Within r²SCAN+rVV10, PbHoInBr6 (P-31c) is found to have a conventional cell volume of 654.1 Å³ and a number of formula units Z of 2.